NbSeTe in P3m1, No. 156 was studied in PBE+D3(BJ), where its conventional cell volume (Z = 4) equals 273.9 Å³ and its volume per atom equals 22.83 Å³.